First-principles data

Compound & Symmetry & Method & Result \\
\hline
intermetallic CaNiCu2 & R-3m & r²SCAN & superconducting temperature at other mu star (0.10) 0.00 K; superconducting temperature at other mu star (0.16) 0.00 K \\
TaC(100) grown on CdCN2(11-20) & - & r2SCAN+rVV10 & shortest distance across 2.32 Å; interface dipole 0.27 eV \\
scandium nickel boride ScNiB3 & Cmcm & r²SCAN & quadrupole coupling size (Ni) 11.0 MHz; highest NQR line (Ni) 5.73 MHz \\
Tc2O2F3 & C2/c & HSE & calculated band gap 1.2 eV \\
antiperovskite AlLa3N & Pm-3m & r2SCAN+rVV10 & shear modulus 46.5 GPa; Young's modulus 115 GPa; Poisson ratio 0.23; density 5.79 g/cm³; hydrostatic bulk modulus 70.8 GPa; universal anisotropy index 0.06 \\
Mg4TeSe3 & R3m & diffusion Monte Carlo on cohesion (with LDA's fixed nodes) & cohesive energy by diffusion Monte Carlo 3.46 eV per atom \\
intermetallic Ca5Ga3 & I4/mcm & r²SCAN & rms displacement along one axis at 0 K (Ca) 0.059 Å; rms displacement along one axis at 0 K (Ga) 0.051 Å \\
MnNbTe5 & Cmcm & r2SCAN+rVV10 & states at the Fermi level 0.22 per eV per atom \\